Computed values

| Compound | Symmetry | Functional | Result |
|---|---|---|---|
| LuInSe2 | R3m, rhombohedral | rVV10 | frequency of the lowest Γ-point optical mode (negative values denote imaginary frequencies) 43.20 cm⁻¹ |
| Ti3Co2Ga | P4/mmm | HSE06 | E_form -0.2 eV per atom |